DFT results

crystal  symmetry  case  theory  volume per atom [Å3/atom]
Ga$_2$Ni$_3$Sc  P6$_3$/mmc, #194  -  r²SCAN  13
Hf3Zr3Ru4Ir2  P4/mmm  -  HSEsol  17
Na2PrHoSe4  #10  -  r2SCAN+rVV10  26
Cd$_4$RbP$_2$As  R$\bar{3}$m, #166  +1% (0001) biaxial strain  DFT-LDA  25